Calculated properties

| Compound | Space group | Functional | NN Fe–Fe separation [Å] | Fe–Al nearest-neighbor distance [Å] | Th–Al nearest-neighbor distance [Å] |
|---|---|---|---|---|---|
| ThFe4Al8 | I4/mmm | DFT-r2SCAN | 2.50 | 2.55 | 3.07 |